Task: estimate the r2SCAN+U result for TlRa2LaCu2O7 [Pmm2].
Answer: Cu-site μ_spin magnitude (incl. SOC) 0.57 μB

Task: estimate the r2SCAN+U result for CoGeTeO6 [P-31c, no. 163].
Answer: Co-site μ_spin magnitude (incl. SOC) 2.68 μB